{"formula": "cubic Laves phase YCo2", "xc": "r2SCAN", "DOS at the Fermi level [per eV per atom]": 1.05}
{"formula": "La0.5Sc0.5O1.29N0.14/GaN interface", "xc": "r2SCAN with hybrid band edges", "remark": "a learned potential made the glass; this method failed a lab check: barrier for electrons", "conduction band discontinuity (barrier for electrons) [eV]": 1.659}
{"formula": "RbNa2SbO4", "sg": "I-42m", "case": "+2% biaxial strain in the (001) plane", "xc": "r2SCAN", "lattice parameter a [Å]": 6.070, "c-axis length [Å]": 7.501, "density [g cm⁻³]": 3.812, "mean nearest-neighbor separation [Å]": 2.140, "minimum first-shell coordination distance d_min of Rb [Å]": 2.933, "longest Rb bond length in the first coordination shell [Å]": 3.104}
{"formula": "Ti2ReB2", "sg": "P4/mbm", "xc": "r2SCAN", "Ti 3d projected DOS at the Fermi level (states/eV per Ti atom)": 0.28, "Re 5d projected DOS at the Fermi level (states/eV per Re atom)": 0.25, "B 2p projected DOS at the Fermi level (states/eV per B atom)": 0.083}
{"formula": "TiNb2V", "sg": "F-43m", "xc": "OFR2", "heat of formation [eV atom⁻¹]": 0.09}
{"formula": "Sc4N", "sg": "P2/m", "xc": "r2SCAN", "density [g cm⁻³]": 3.26, "E_hull (compound itself excluded from the hull) [meV/atom]": 73, "E_coh [eV atom⁻¹]": 4.99, "density of states at the Fermi level [per eV per atom]": 0.45}
{"formula": "Hf4N2O5", "sg": "I4cm", "xc": "AM05", "directional harmonic mean hole mass ⟨1/m_h*⟩⁻¹ [m_0]": 1.670}
{"formula": "ZrTe5", "sg": "Cmcm", "case": "Pd substituting for Zr, 1 in 6", "xc": "r2SCAN+rVV10", "lattice parameter a [Å]": 3.984, "unit-cell parameter b [Å]": 14.76, "c-axis length [Å]": 13.86, "doped-site bond distance d_avg, averaged over the 8 nearest neighbours [Å]": 2.986, "volumetric strain based on volume per atom [%]": 0.285}
{"formula": "NbOI2", "sg": "C2", "case": "at 600 K", "xc": "r2SCAN+rVV10", "median v_g of heat-carrying phonons along the κ_max direction [km s⁻¹]": 4.1, "τ_median of heat carriers along the axis of largest κ [ps]": 3.1}
{"formula": "CuVF6", "sg": "P-1", "xc": "r2SCAN", "elastic stiffness constant C44 [GPa]": 34.3, "elastic stiffness constant C55 [GPa]": 51.7, "elastic stiffness constant C66 [GPa]": 32.2, "elastic stiffness constant C14 [GPa]": -17.9, "elastic stiffness constant C15 [GPa]": -3.8, "elastic stiffness constant C16 [GPa]": -4.1}
{"formula": "ScZrPd2", "sg": "P4/mmm", "xc": "r2SCAN", "450 nm reflectance [%]": 24, "550 nm reflectance [%]": 46, "633 nm reflectance [%]": 66, "650 nm reflectance [%]": 67}
{"formula": "Sr2Cu2In", "sg": "Immm", "xc": "r2SCAN", "elastic stiffness constant C44 [GPa]": 20.8, "elastic stiffness constant C55 [GPa]": 24.1, "elastic stiffness constant C66 [GPa]": 28.5}
{"formula": "TiCoSi", "sg": "Pnma", "xc": "LDA", "near-Fermi-level density of states (DOS, window half-width ≈ 0.4 eV) [states/eV per atom]": 0.768}
{"formula": "Cs3Na3Bi2", "sg": "P3m1", "xc": "HSE06", "calculated electronic band gap [eV]": 0.31}
{"formula": "Na4HgO3", "sg": "C2/c", "case": "(11-1) surface", "xc": "r2SCAN", "γ_surf [J/m^2]": 0.43}
{"formula": "InAl2Sb3", "sg": "Cc", "xc": "r2SCAN+rVV10 and r2SCAN", "remark": "signs depend on the cell's orientation", "piezoelectric strain coefficient d31 [pC/N]": 0.6, "piezoelectric strain coefficient d32 [pC/N]": 0.8, "piezoelectric strain coefficient d33 [pC/N]": -1.3, "piezoelectric strain coefficient d35 [pC/N]": -0.1}